[DFT-PBEsol] α-GeTe, under biaxial strain of +2% in the (0001) plane, other dimensions fixed (remark: doubtful): hole effective mass (harmonic mean over directions) = 0.173 m0 [experimental value: GeTe (R3m): hole mass = 0.3 m_e (2e+20 carriers per cm³, density-of-states)]
[MS2] rhombohedral AlBN2 (R3m, No. 160), biaxial ε∥ = +1.5%, (0001) plane: hole effective mass (harmonic mean over directions) = 0.759 m0, strain energy per atom = 6.631 meV per atom, half-trace of the in-plane stress tensor (compression negative) = 8.785 GPa
[DFT-PBE] orthorhombic ordered GaP0.8Sb0.2 (Imm2, No. 44): hole effective mass (harmonic mean over directions) = 0.285 m0, Voigt–Reuss–Hill shear modulus = 45.29 GPa, Hill Young's modulus EH = 111.1 GPa
[DFT-PBEsol] rhombohedral Zn2HfSiO6 (R3, No. 146): hole effective mass (harmonic mean over directions) = 2.901 m0
[DFT-r2SCAN] NaNCO (R3m), +1% biaxial strain in the (0001) plane: hole effective mass (harmonic mean over directions) = 2.367 m0, strain energy per atom = 0.228 meV per atom, half-trace of the in-plane stress tensor (compression negative) = 0.461 GPa
[DFT-PBEsol] cubic BaF2 (Fm-3m), at 7.5 GPa (remark: doubtful): hole effective mass (harmonic mean over directions) = 3.081 m0
[DFT-r2SCAN] 2H-Si0.5Ge0.5, biaxial ε∥ = -1.6%, (0001) plane: hole effective mass (harmonic mean over directions) = 0.195 m0, strain energy per atom = 7.891 meV per atom, half-trace of the in-plane stress tensor (compression negative) = -3.691 GPa
[AM05] monoclinic Pb3Sn2TiO9 (Pm, No. 6): hole effective mass (harmonic mean over directions) = 0.840 m0